DFT results

Q: What does rVV10 give for C14H12CoN2O10 (P-1)?
A: The volume of the conventional unit cell (39 atoms) is 364.2 Å³ and the volume per atom is 9.337 Å³.

Task: estimate the HSE result for B1 table salt.
Answer: volume of the conventional unit cell (8 atoms) 181.0 Å³

Q: What does rev-vdW-DF2 give for lead hafnate (PbHfO3) (Pbam)?
A: The volume of the conventional unit cell (Z = 8) is 565.6 Å³.

Task: estimate the r²SCAN result for CaSc2O4 (Pnma).
Answer: volume of the conventional unit cell (28 atoms) 328.2 Å³